Computed values

When calcium iron oxide (Ca2FeO3) [#164] is calculated with PBEsol, the cell volume V (6 atoms) is 71.64 Å³. When zinc-blende InSb [#216] is calculated with PBE, the cell volume V (Z = 4) is 288.7 Å³. We ran r2SCAN on zinc scandium lead oxide (ZnSc2PbO6) [#187] and found that its cell volume V (Z = 1) is 125.9 Å³. When ZnTe [F-43m] is calculated with RPBE, the cell volume V (Z = 4) is 253.5 Å³. When potassium barium arsenide (KBaAs) [#216] is calculated with r2SCAN, the cell volume V (12 atoms) is 475.0 Å³. We ran HSE06 on lutetium iridium boride (Lu2Ir5B4) [#69] and found that its cell volume V is 590.5 Å³, its number of formula units Z is 4 and its volume per atom is 13.42 Å³. We ran r2SCAN on CaIn2SnO6 [R3] and found that its cell volume V (hexagonal axes, Z = 3) is 390.6 Å³. We ran r2SCAN on intermetallic CoAl2 [#227] and found that its cell volume V (96 atoms) is 1252 Å³. We ran r2SCAN on scandium iron germanide (ScFeGe) [#189] (remark: doubtful) and found that its cell volume V is 148.3 Å³ and its number of formula units Z is 3. When BeMg2SSe2 [Imm2] is calculated with HSE06, the cell volume V (Z = 2) is 260.9 Å³. When Ga4Se5S [#8] is calculated with PET-MAD-S 1.6 (machine-learned potential), the cell volume V is 544.2 Å³ and the number of formula units Z is 2. We ran r2SCAN+rVV10 on magnesium zinc oxide (MgZn2O3) [#44] and found that its cell volume V (12 atoms) is 140.4 Å³. We ran vdW-DF-C09 on strontium thallium oxide (SrTl2O2) [#166] and found that its cell volume V (hexagonal axes, 15 atoms) is 307.0 Å³. We ran MACE-MPA-0 (machine-learned potential) on SnSiGe2 [#160] and found that its cell volume V (hexagonal axes) is 606.5 Å³ and its number of formula units Z is 6. When PdIn2SiSe6 [#144] is calculated with r2SCAN+rVV10, the cell volume V is 800.7 Å³, the number of formula units Z is 3 and the volume per atom is 26.69 Å³. We ran PET-OMat-S (machine-learned potential) on TaC [P63mc] and found that its cell volume V is 169.6 Å³ and its number of atoms in the cell is 12.